Calculated properties

compound  symmetry  functional  result
F3Li3MoO3  R3  vdW-DF3-opt1  unit-cell volume (hexagonal axes) 303.0 Å³; number of formula units Z 3
AlInSrTe4  P4/nbm  r2SCAN+rVV10  volume of the unit cell 487.2 Å³; number of formula units Z 2; volume per atom 34.80 Å³
PbZnSe2  R-3m  GGA-PBE  unit cell volume (hexagonal axes, 12 atoms) 291.6 Å³
Ag2Al3Ca2Ga3  C2  GGA-PBEsol  unit cell volume 393.6 Å³; number of formula units Z 2
Cs2F4Zn  I4/mmm  r2SCAN+rVV10  volume of the unit cell 256.6 Å³; number of atoms in the cell 14
AuGeP  P2_1/c  r2SCAN+rVV10  cell volume (12 atoms) 235.7 Å³; volume per atom 19.64 Å³
AcIO  P4/nmm  r2SCAN+rVV10  unit-cell volume (6 atoms) 167.0 Å³
NaMnO2  Pmmn  r2SCAN+U  unit cell volume (Z = 2) 86.24 Å³
FeB-type LaSi  -  r2SCAN meta-GGA  cell volume (Z = 4) 206.9 Å³; volume per atom 25.87 Å³
Ge2Se5  P2/c  r2SCAN+rVV10  conventional cell volume 404.9 Å³; number of formula units Z 2
Eu3Pt2  R-3  r2SCAN meta-GGA  volume of the conventional unit cell (hexagonal axes, Z = 9) 1211 Å³; volume per atom 26.91 Å³
Pd4Au3Al  I4/mmm  TM  unit-cell volume (Z = 2) 246.7 Å³
BF6HSr  P2  r2SCAN meta-GGA  volume of the unit cell (Z = 1) 111.8 Å³
BaGa2B2O7  Cmcm  r2SCAN meta-GGA  unit cell volume 593.8 Å³; number of formula units Z 4; volume per atom 12.37 Å³
scheelite-type YVO4  I41/a  GGA-PBEsol  volume of the conventional unit cell (Z = 4) 278.0 Å³
ReV3  Fm-3m  r2SCAN meta-GGA  conventional cell volume (16 atoms) 215.7 Å³
Sr3ZnIn  Cmcm  r2SCAN meta-GGA  cell volume V 727.0 Å³; number of atoms in the cell 20; volume per atom 36.35 Å³
GeSn2  P3m1  r2SCAN+SOC  cell volume (12 atoms) 373.7 Å³
Ir3Zn  P4/mmm  vdW-DF-cx  unit cell volume 56.15 Å³; number of formula units Z 1
Cu3Ge2Ir4  P-3m1  r2SCAN+rVV10  conventional cell volume (Z = 1) 118.1 Å³
Mg3Y3AuCu2  P-62m  GGA-PBEsol  unit cell volume (Z = 1) 190.8 Å³
BaSr3Cu2Si4O14  Cm  MACE-MPA-0 (machine-learned potential)  volume of the conventional unit cell 707.2 Å³; number of formula units Z 2; volume per atom 14.73 Å³
B5Li3O9  P2_1  r2SCAN meta-GGA  unit cell volume (Z = 2) 244.1 Å³
Ge3O8Si  P2_12_12  PET-OMat-S (machine-learned potential)  volume of the conventional unit cell 372.7 Å³; number of atoms in the cell 24